Simulation summary

## PbZrO3 [Pbam], Cl on O's site, site 4f at 0 0.5 0.27
r2SCAN with HSE06 band edges results
remark: further charges may be stable
charge-state transition level (+1/−1) referenced to the VBM: 3.63 eV
charge-state transition level (+1/−1) under the CBM: 0.23 eV